{"compound": "Ba2RhBiN", "space_group": "P4/mmm", "method": "r2SCAN+rVV10", "average net Bader charge per Ba atom [e]": 1.28, "average net Bader charge per Rh atom [e]": -0.11, "average net Bader charge per Bi atom [e]": -1.22, "average net Bader charge per N atom [e]": -1.22}
{"compound": "HfSe5", "space_group": "Cmcm", "method": "r2SCAN+rVV10", "average net Bader charge per Hf atom [e]": 1.98, "average net Bader charge per Se atom [e]": -0.40}
{"compound": "CuC8H16S4I", "space_group": "I4", "method": "r2SCAN+rVV10", "average net Bader charge per Cu atom [e]": 0.49, "average net Bader charge per C atom [e]": -0.10, "average net Bader charge per H atom [e]": 0.07, "average net Bader charge per S atom [e]": -0.04, "average net Bader charge per I atom [e]": -0.61}
{"compound": "Y2NiIrB2N2", "space_group": "P-4m2", "method": "r²SCAN", "average net Bader charge per Y atom [e]": 1.94, "average net Bader charge per Ni atom [e]": -0.07, "average net Bader charge per Ir atom [e]": -0.96, "average net Bader charge per B atom [e]": 0.70, "average net Bader charge per N atom [e]": -2.12}
{"compound": "TaSe2Br2", "space_group": "P-1", "method": "r2SCAN+rVV10", "average net Bader charge per Ta atom [e]": 1.74, "average net Bader charge per Se atom [e]": -0.30, "average net Bader charge per Br atom [e]": -0.57}
{"compound": "Ba2Pd3AuSb4", "space_group": "P-4m2", "method": "r2SCAN+rVV10", "average net Bader charge per Ba atom [e]": 1.29, "average net Bader charge per Pd atom [e]": -0.61, "average net Bader charge per Au atom [e]": -0.67, "average net Bader charge per Sb atom [e]": -0.02}
{"compound": "C15H15IN2O4", "space_group": "Cc", "method": "r2SCAN+rVV10", "average net Bader charge per C atom [e]": 0.22, "average net Bader charge per H atom [e]": 0.21, "average net Bader charge per O atom [e]": -1.23, "average net Bader charge per N atom [e]": -0.86, "average net Bader charge per I atom [e]": 0.13}
{"compound": "Y4AuGe8", "space_group": "Pmm2", "method": "r²SCAN", "average net Bader charge per Y atom [e]": 1.67, "average net Bader charge per Au atom [e]": -1.14, "average net Bader charge per Ge atom [e]": -0.69}
{"compound": "Sr4LaY3Te8", "space_group": "R-3m", "method": "r2SCAN+rVV10", "average net Bader charge per Sr atom [e]": 1.41, "average net Bader charge per La atom [e]": 1.53, "average net Bader charge per Y atom [e]": 1.71, "average net Bader charge per Te atom [e]": -1.54}
{"compound": "TmH2Br", "space_group": "R-3m", "method": "r2SCAN+rVV10", "average net Bader charge per Tm atom [e]": 1.93, "average net Bader charge per H atom [e]": -0.64, "average net Bader charge per Br atom [e]": -0.65}
{"compound": "C14H10BrMnN2O3S", "space_group": "P-1", "method": "r2SCAN+rVV10", "average net Bader charge per N atom [e]": -1.31, "average net Bader charge per H atom [e]": 0.09, "average net Bader charge per Mn atom [e]": 1.21, "average net Bader charge per C atom [e]": 0.33, "average net Bader charge per O atom [e]": -1.21, "average net Bader charge per S atom [e]": 0.17}
{"compound": "La2Pd4Sb3P", "space_group": "P-4m2", "method": "r²SCAN", "average net Bader charge per La atom [e]": 1.63, "average net Bader charge per Pd atom [e]": -0.62, "average net Bader charge per Sb atom [e]": -0.08, "average net Bader charge per P atom [e]": -0.54}
{"compound": "Ag2CoF5", "space_group": "Pbam", "method": "r2SCAN+U+rVV10", "average net Bader charge per Ag atom [e]": 1.00, "average net Bader charge per Co atom [e]": 1.67, "average net Bader charge per F atom [e]": -0.73}
{"compound": "6H-perovskite Ba3TmRu2O9", "method": "r²SCAN", "average net Bader charge per Ba atom [e]": 1.61, "average net Bader charge per Tm atom [e]": 2.16, "average net Bader charge per Ru atom [e]": 1.94, "average net Bader charge per O atom [e]": -1.21}
{"compound": "Sc2Zr2Co3", "space_group": "I213", "method": "r²SCAN", "average net Bader charge per Sc atom [e]": 1.34, "average net Bader charge per Zr atom [e]": 1.26, "average net Bader charge per Co atom [e]": -1.73}
{"compound": "Ti9C4O2", "space_group": "P-3c1", "method": "r²SCAN", "average net Bader charge per Ti atom [e]": 1.31, "average net Bader charge per C atom [e]": -2.20, "average net Bader charge per O atom [e]": -1.49}